First-principles data

HSE run on ScGaSi2O7 (C2) finished: volume of the unit cell = 239.2 Å³, number of atoms in the cell = 22
r²SCAN run on Sc6TeO12 (R-3) finished: volume of the conventional unit cell (hexagonal axes) = 646.4 Å³, number of formula units Z = 3
GGA-PBEsol run on PbGeCO (#156) finished: unit-cell volume (Z = 1) = 65.18 Å³, volume per atom = 16.30 Å³
r²SCAN run on Sc4As2PSe (#10) finished: volume of the unit cell (Z = 1) = 160.1 Å³